Compound  Space group  Functional  Result
trigonal Sn2GePb  P3m1, no. 156  PET-MAD-S 1.6 (machine-learned potential)  unit cell volume 135.2 Å³; number of atoms in the cell 4
BaBr2·2H2O  C2/c  r2SCAN  volume of the unit cell (36 atoms) 577.4 Å³
tetragonal TaRhCoCd  I-4m2, no. 119  PBEsol  unit cell volume 117.4 Å³; number of formula units Z 2
trigonal SrHg5P4  P-3m1, no. 164  SOGGA  unit-cell volume (10 atoms) 220.8 Å³
tetragonal BaO2  -  r2SCAN+rVV10  unit cell volume (Z = 2) 97.92 Å³
CsK3O2  R-3m  HSE06  volume of the conventional unit cell (hexagonal axes) 942.5 Å³; number of formula units Z 6; volume per atom 26.18 Å³
orthorhombic Sn2Pb3Si3  Cmm2, no. 35  PBEsol  unit-cell volume (16 atoms) 489.6 Å³
Sr5Pb3  I4/mmm  PBEsol  unit-cell volume (Z = 2) 561.9 Å³
rhombohedral InAl3AsSb3  R3m, no. 160  PET-OMat-S (machine-learned potential)  unit-cell volume (hexagonal axes) 717.2 Å³; number of formula units Z 3
cubic RuZn6  Fm-3m, no. 225  r2SCAN  unit cell volume (Z = 4) 416.7 Å³
Co4Si  I4/m  r2SCAN  cell volume V 108.3 Å³; number of formula units Z 2
hexagonal Zr5RuSb3  P63/mcm, no. 193  r2SCAN  unit-cell volume 383.8 Å³; number of formula units Z 2
tetragonal Ba3YZn4  P4/mmm, no. 123  r2SCAN  conventional cell volume 243.3 Å³; number of atoms in the cell 8; volume per atom 30.41 Å³
BTe  Fmm2  r2SCAN+D3(BJ)  volume of the unit cell (Z = 8) 337.3 Å³; volume per atom 21.08 Å³
tetragonal LaOsSi  P4/nmm, no. 129  r2SCAN  volume of the unit cell (Z = 2) 130.7 Å³; volume per atom 21.78 Å³
monoclinic In2AlGaSSe3  Pm, no. 6  r2SCAN+D3(BJ)  unit cell volume (8 atoms) 208.8 Å³; volume per atom 26.10 Å³
CaLuZn4  F-43m  LDA  cell volume 413.9 Å³; number of formula units Z 4
trigonal ZrGeSi2O8  P3, no. 143  PBE  cell volume (12 atoms) 231.7 Å³; volume per atom 19.31 Å³
monoclinic Rb3Bi2UTe6  C2/m, no. 12  r2SCAN+rVV10  conventional cell volume (24 atoms) 927.8 Å³; volume per atom 38.66 Å³
trigonal MgNb2O6  P-31m, no. 162  r2SCAN  cell volume V (9 atoms) 104.5 Å³
tetragonal Pt2PdNi6  P42/mnm, no. 136  PBEsol  cell volume (Z = 2) 216.1 Å³
cubic TiAl3  -  EAM (force field)  unit cell volume 66.45 Å³; number of atoms in the cell 4
orthorhombic Cu2In4BiSbTe4  C222, no. 21  PET-MAD-S 1.6 (machine-learned potential)  cell volume V 775.6 Å³; number of atoms in the cell 24
cubic Na2LiPdH6  Fm-3m, no. 225  r2SCAN  unit cell volume 389.2 Å³; number of formula units Z 4
tetragonal MgPt2  I41/amd, no. 141  r2SCAN  volume of the conventional unit cell (Z = 8) 368.6 Å³
tetragonal TaWMo  I4mm, no. 107  PET-OMAD-S (machine-learned potential)  unit cell volume (6 atoms) 96.84 Å³
fcc LaH3  -  r2SCAN  cell volume V (16 atoms) 173.9 Å³
monoclinic CoGe  C2/m  PBE  unit cell volume (16 atoms) 214.2 Å³
rhombohedral MoNi3  R-3m, no. 166  EAM (force field)  unit cell volume (hexagonal axes, 12 atoms) 149.0 Å³; volume per atom 12.42 Å³
brownmillerite Ca2Fe2O5  -  PBE0  unit cell volume 446.0 Å³; number of atoms in the cell 36; volume per atom 12.39 Å³
triclinic Na4CrO4  P-1, no. 2  r2SCAN+U  conventional cell volume (Z = 2) 242.6 Å³
Ga2S3  C2221  r2SCAN+rVV10  cell volume V 850.8 Å³; number of atoms in the cell 40